{"compound": "tetragonal YSc2Al9", "space_group": "P4/mmm", "method": "DFT (r2SCAN)", "volume of the conventional unit cell [Å³]": 213.0, "number of formula units Z": 1}
{"compound": "monoclinic TaBiP2O10", "space_group": "Pm", "method": "MACE-MPA-0 (machine-learned potential)", "volume of the conventional unit cell [Å³]": 191.1, "number of atoms in the cell": 14}
{"compound": "rhombohedral MgCd3S3Se", "space_group": "R3m", "method": "PET-OMat-S (machine-learned potential)", "volume of the conventional unit cell (hexagonal axes) [Å³]": 630.1, "number of atoms in the cell": 24, "volume per atom [Å³]": 26.25}
{"compound": "BeCd6Se7", "space_group": "R3", "method": "optPBE-vdW", "volume of the conventional unit cell (hexagonal axes) [Å³]": 1170, "number of atoms in the cell": 42}